* LiCu2Ge [Fm-3m]: r²SCAN total spin moment 0.00 μB/formula unit
* IrCuB [Fdd2]: r²SCAN total spin moment per formula unit 0.00 μB
* Li₂Ba₃Mg₂Ga₈N₁₂ [Cm]: r²SCAN net moment 0.00 μB per formula unit
* La₃SbO₇ [Cmcm]: r²SCANh net magnetic moment 0.00 μB per formula unit
* Cu₂SnF₆ [P3̄1m]: PBE+D3 total spin moment 0.25 μB per formula unit
* BaAuTl₃ [I4mm]: r²SCAN total spin moment per formula unit 0.00 μB
* Cs3Lu2Mg2Cl13 [C2]: r²SCAN+rVV10 total magnetic moment per formula unit 0.00 μB
* Ag₂Hg [Immm]: r²SCAN net moment per formula unit 0.00 μB
* MoTa₂VO₈ [Cm]: HSEsol (remark: another spin order may be lower) magnetic moment 3.0 μB per formula unit
* U₃RuRh₂Sn₃ [P6̄]: GGA-PBEsol (remark: another spin order may be lower) net moment 5.52 μB/formula unit
* InRhV₂O₈ [C2/m]: r²SCAN magnetic moment 0.00 μB per formula unit
* KCu₄S₃ [Cmcm]: r²SCAN+rVV10 magnetic moment per formula unit 0.00 μB
* Li₄Sc₃Mn₃O₁₂ [F222]: r²SCAN (remark: another spin order may be lower) magnetic moment 9.99 μB per formula unit
* YNi₇O₁₂ [Im3̄]: r²SCAN magnetic moment per formula unit 7.0 μB
* CuFeV₄O₁₂ [C2]: r²SCAN+U (remark: the magnetic order is undecided) net magnetic moment per formula unit 0.00 μB
* Ir₇Ni [Fm3̄m]: WC (remark: doubtful: the smearing may have much effect on the result) magnetic moment 1.66 μB/formula unit